Simulation summary

## SrGeVO5 (C2/c)
r2SCAN+U results
stiffness coefficient c$_{46}$: 19.1 GPa

## Fe$_3$Rh$_2$Pt$_3$ (Immm, no. 71)
r²SCAN results
stiffness coefficient c$_{44}$: 126 GPa
stiffness coefficient c$_{55}$: 96.4 GPa
stiffness coefficient c$_{66}$: 117 GPa

## Ti$_3$Ga$_2$N (P4$_1$32, no. 213)
r²SCAN results
stiffness coefficient c$_{11}$: 318 GPa
stiffness coefficient c$_{12}$: 95.9 GPa
stiffness coefficient c$_{44}$: 107 GPa

## gadolinium sesquichloride (C2/m, no. 12)
r2SCAN+rVV10 results
stiffness coefficient c$_{11}$: 56.0 GPa
stiffness coefficient c$_{12}$: 15.7 GPa
stiffness coefficient c$_{13}$: 19.9 GPa
stiffness coefficient c$_{22}$: 67.8 GPa
stiffness coefficient c$_{23}$: 25.7 GPa
stiffness coefficient c$_{33}$: 68.3 GPa

## Y$_2$MnCoSi$_2$C (Cm, no. 8)
r²SCAN results
stiffness coefficient c$_{44}$: 108 GPa
stiffness coefficient c$_{55}$: 72.0 GPa
stiffness coefficient c$_{66}$: 81.3 GPa
stiffness coefficient c$_{15}$: 10.9 GPa
stiffness coefficient c$_{25}$: 5.0 GPa
stiffness coefficient c$_{35}$: -22.9 GPa

## ReSi$_2$O$_3$(PO$_4$)$_3$ (P$\bar{1}$, no. 2)
r²SCAN results
stiffness coefficient c$_{11}$: 125 GPa
stiffness coefficient c$_{12}$: 2.2 GPa
stiffness coefficient c$_{13}$: 19.2 GPa
stiffness coefficient c$_{22}$: 119 GPa
stiffness coefficient c$_{23}$: 20.0 GPa
stiffness coefficient c$_{33}$: 65.4 GPa

## BiRuO4 (Pc)
r²SCAN results
stiffness coefficient c$_{46}$: -33.2 GPa

## melilite-type Sr$_2$MnSi$_2$O$_7$
r2SCAN+U results
stiffness coefficient c$_{11}$: 145 GPa
stiffness coefficient c$_{12}$: 82.3 GPa
stiffness coefficient c$_{13}$: 57.6 GPa
stiffness coefficient c$_{33}$: 139 GPa
stiffness coefficient c$_{44}$: 35.4 GPa
stiffness coefficient c$_{66}$: 48.0 GPa

## MgBe$_{13}$ (Fm$\bar{3}$c, no. 226)
r²SCAN results
stiffness coefficient c$_{11}$: 308 GPa
stiffness coefficient c$_{12}$: -0.7 GPa
stiffness coefficient c$_{44}$: 83.0 GPa

## Ga$_7$BN$_8$ (Cm, no. 8)
r²SCAN results
stiffness coefficient c$_{44}$: 123 GPa
stiffness coefficient c$_{55}$: 107 GPa
stiffness coefficient c$_{66}$: 105 GPa
stiffness coefficient c$_{15}$: 2.2 GPa
stiffness coefficient c$_{25}$: 7.0 GPa
stiffness coefficient c$_{35}$: -2.3 GPa

## V$_3$Pd$_7$ (C2/m, no. 12)
r²SCAN results
stiffness coefficient c$_{46}$: -0.8 GPa

## CaCuAu (C2/m)
r²SCAN results
stiffness coefficient c$_{46}$: 5.6 GPa

## NaNiIO$_6$ (P312, no. 149)
r²SCAN results
stiffness coefficient c$_{11}$: 235 GPa
stiffness coefficient c$_{12}$: 86.7 GPa
stiffness coefficient c$_{13}$: 24.3 GPa
stiffness coefficient c$_{33}$: 57.4 GPa
stiffness coefficient c$_{44}$: 20.5 GPa
stiffness coefficient c$_{15}$: -4.5 GPa

## Ti$_2$V$_2$Ru (I4/mmm, no. 139)
r²SCAN results
stiffness coefficient c$_{11}$: 290 GPa
stiffness coefficient c$_{12}$: 96.2 GPa
stiffness coefficient c$_{13}$: 83.9 GPa
stiffness coefficient c$_{33}$: 233 GPa
stiffness coefficient c$_{44}$: 72.1 GPa
stiffness coefficient c$_{66}$: 80.4 GPa

## Sr$_3$IrAu (C2/m, no. 12)
r²SCAN results
stiffness coefficient c$_{11}$: 37.5 GPa
stiffness coefficient c$_{12}$: 17.3 GPa
stiffness coefficient c$_{13}$: 12.5 GPa
stiffness coefficient c$_{22}$: 72.0 GPa
stiffness coefficient c$_{23}$: 23.8 GPa
stiffness coefficient c$_{33}$: 55.2 GPa

## Ba$_2$Sr$_6$IrPt (Fm$\bar{3}$m, no. 225)
r²SCAN results
stiffness coefficient c$_{11}$: 46.1 GPa
stiffness coefficient c$_{12}$: 11.2 GPa
stiffness coefficient c$_{44}$: 10.5 GPa

## C$_{14}$H$_{16}$N$_2$ (P2$_1$/c, no. 14)
r2SCAN+rVV10 results
stiffness coefficient c$_{46}$: -1.0 GPa

## ZnIn$_8$Bi$_2$ (Immm, no. 71)
r²SCAN results
stiffness coefficient c$_{44}$: 7.4 GPa
stiffness coefficient c$_{55}$: 11.5 GPa
stiffness coefficient c$_{66}$: 7.0 GPa

## Ti$_2$PdPtAl$_2$ (P$\bar{6}$m2, no. 187)
r²SCAN results
stiffness coefficient c$_{11}$: 295 GPa
stiffness coefficient c$_{12}$: 132 GPa
stiffness coefficient c$_{13}$: 98.9 GPa
stiffness coefficient c$_{33}$: 205 GPa
stiffness coefficient c$_{44}$: 35.4 GPa

## Mg$_2$AgZn (Pmmm, no. 47)
r²SCAN results
stiffness coefficient c$_{44}$: 59.4 GPa
stiffness coefficient c$_{55}$: 59.2 GPa
stiffness coefficient c$_{66}$: 51.9 GPa

## CuTiF6 (P-1)
r²SCAN results
stiffness coefficient c$_{45}$: -3.7 GPa
stiffness coefficient c$_{46}$: 3.9 GPa
stiffness coefficient c$_{56}$: 14.8 GPa

## Sn$_3$Te (P4/mmm, no. 123)
r2SCAN+rVV10 results
stiffness coefficient c$_{11}$: 90.9 GPa
stiffness coefficient c$_{12}$: 61.9 GPa
stiffness coefficient c$_{13}$: 5.1 GPa
stiffness coefficient c$_{33}$: 140 GPa
stiffness coefficient c$_{44}$: 16.6 GPa
stiffness coefficient c$_{66}$: 64.1 GPa

## Pt5In (Cmmm)
r²SCAN results
stiffness coefficient c$_{44}$: 90.4 GPa
stiffness coefficient c$_{55}$: 79.6 GPa
stiffness coefficient c$_{66}$: 58.8 GPa

## Rb$_2$BiWO$_4$(PO$_4$) (Ibca, no. 73)
r²SCAN results
stiffness coefficient c$_{11}$: 110 GPa
stiffness coefficient c$_{12}$: 38.1 GPa
stiffness coefficient c$_{13}$: 22.9 GPa
stiffness coefficient c$_{22}$: 111 GPa
stiffness coefficient c$_{23}$: 22.3 GPa
stiffness coefficient c$_{33}$: 80.3 GPa

## BaCaZr$_2$O$_6$ (Cmmm, no. 65)
r²SCAN results
stiffness coefficient c$_{11}$: 294 GPa
stiffness coefficient c$_{12}$: 63.1 GPa
stiffness coefficient c$_{13}$: 94.3 GPa
stiffness coefficient c$_{22}$: 272 GPa
stiffness coefficient c$_{23}$: 101 GPa
stiffness coefficient c$_{33}$: 347 GPa

## Sr3Al2TiO9 (P-3m1)
r²SCAN results
stiffness coefficient c$_{11}$: 299 GPa
stiffness coefficient c$_{12}$: 109 GPa
stiffness coefficient c$_{13}$: 110 GPa
stiffness coefficient c$_{33}$: 299 GPa
stiffness coefficient c$_{44}$: 89.9 GPa
stiffness coefficient c$_{14}$: -2.7 GPa

## Zr$_4$NiBi$_2$ (I4/mcm, no. 140)
r²SCAN results
stiffness coefficient c$_{11}$: 135 GPa
stiffness coefficient c$_{12}$: 52.5 GPa
stiffness coefficient c$_{13}$: 56.5 GPa
stiffness coefficient c$_{33}$: 176 GPa
stiffness coefficient c$_{44}$: 36.2 GPa
stiffness coefficient c$_{66}$: 45.4 GPa

## Cr$_2$Ti$_4$O$_{11}$ (P$\bar{1}$, no. 2)
r2SCAN+U results
stiffness coefficient c$_{11}$: 314 GPa
stiffness coefficient c$_{12}$: 130 GPa
stiffness coefficient c$_{13}$: 134 GPa
stiffness coefficient c$_{22}$: 378 GPa
stiffness coefficient c$_{23}$: 127 GPa
stiffness coefficient c$_{33}$: 381 GPa

## YbSi2 (I41/amd)
r²SCAN results
stiffness coefficient c$_{11}$: 92.3 GPa
stiffness coefficient c$_{12}$: 32.0 GPa
stiffness coefficient c$_{13}$: 65.7 GPa
stiffness coefficient c$_{33}$: 205 GPa
stiffness coefficient c$_{44}$: 46.4 GPa
stiffness coefficient c$_{66}$: 50.3 GPa

## MnPd3Ga (C2/c)
r²SCAN results
stiffness coefficient c$_{46}$: -18.0 GPa

## La$_3$Mg$_2$Pd$_2$Si$_4$ (Immm, no. 71)
r²SCAN results
stiffness coefficient c$_{11}$: 127 GPa
stiffness coefficient c$_{12}$: 57.0 GPa
stiffness coefficient c$_{13}$: 46.2 GPa
stiffness coefficient c$_{22}$: 152 GPa
stiffness coefficient c$_{23}$: 62.7 GPa
stiffness coefficient c$_{33}$: 156 GPa

## C$_{12}$H$_{13}$NOS (P2$_1$, no. 4)
r2SCAN+rVV10 results
stiffness coefficient c$_{44}$: 6.3 GPa
stiffness coefficient c$_{55}$: 6.9 GPa
stiffness coefficient c$_{66}$: 7.9 GPa
stiffness coefficient c$_{15}$: 2.5 GPa
stiffness coefficient c$_{25}$: 1.6 GPa
stiffness coefficient c$_{35}$: 1.0 GPa